Computed values

Y3Cu4Al7 [No. 12] was studied in r²SCAN, where its optical reflectivity R at 450 nm equals 48 %, its optical reflectivity R at 550 nm equals 55 %, its optical reflectivity R at 633 nm equals 59 % and its optical reflectivity R at 650 nm equals 60 %. Within r²SCAN, HfCoRhPt [No. 47] is found to have an optical reflectivity R at 450 nm of 57 %, an optical reflectivity R at 550 nm of 53 %, an optical reflectivity R at 633 nm of 52 % and an optical reflectivity R at 650 nm of 52 %. Within r²SCAN, Pt3Ga7 [No. 229] is found to have an optical reflectivity R at 450 nm of 49 %, an optical reflectivity R at 550 nm of 55 %, an optical reflectivity R at 633 nm of 56 % and an optical reflectivity R at 650 nm of 56 %. BaCa2Zn2Sn2 [No. 166] was studied in r²SCAN, where its optical reflectivity R at 450 nm equals 58 %, its optical reflectivity R at 550 nm equals 54 %, its optical reflectivity R at 633 nm equals 52 % and its optical reflectivity R at 650 nm equals 51 %. Within r²SCAN, CaMg2In9 [No. 123] is found to have an optical reflectivity R at 450 nm of 84 %, an optical reflectivity R at 550 nm of 86 %, an optical reflectivity R at 633 nm of 88 % and an optical reflectivity R at 650 nm of 88 %. Nb4SiC2 [No. 63] was studied in r²SCAN, where its optical reflectivity R at 450 nm equals 50 %, its optical reflectivity R at 550 nm equals 57 %, its optical reflectivity R at 633 nm equals 59 % and its optical reflectivity R at 650 nm equals 59 %. BaPdGaGe2 [No. 119] was studied in r²SCAN, where its optical reflectivity R at 450 nm equals 52 %, its optical reflectivity R at 550 nm equals 53 %, its optical reflectivity R at 633 nm equals 59 % and its optical reflectivity R at 650 nm equals 60 %. RhBiSb [No. 14] was studied in r²SCAN, where its optical reflectivity R at 450 nm equals 57 %, its optical reflectivity R at 550 nm equals 56 %, its optical reflectivity R at 633 nm equals 53 % and its optical reflectivity R at 650 nm equals 53 %. Ba2ScMg3Sn4 [No. 115] was studied in r²SCAN, where its optical reflectivity R at 450 nm equals 46 %, its optical reflectivity R at 550 nm equals 47 %, its optical reflectivity R at 633 nm equals 48 % and its optical reflectivity R at 650 nm equals 46 %. Within r²SCAN, Cu2GeTeSe2 [No. 44] is found to have an optical reflectivity R at 450 nm of 33 %, an optical reflectivity R at 550 nm of 33 %, an optical reflectivity R at 633 nm of 29 % and an optical reflectivity R at 650 nm of 29 %. Ni3PtSi2 [No. 99] was studied in r²SCAN, where its optical reflectivity R at 450 nm equals 49 %, its optical reflectivity R at 550 nm equals 51 %, its optical reflectivity R at 633 nm equals 53 % and its optical reflectivity R at 650 nm equals 53 %. Within r²SCAN, ScZr2Ru3 [No. 123] is found to have an optical reflectivity R at 450 nm of 46 %, an optical reflectivity R at 550 nm of 47 %, an optical reflectivity R at 633 nm of 54 % and an optical reflectivity R at 650 nm of 55 %.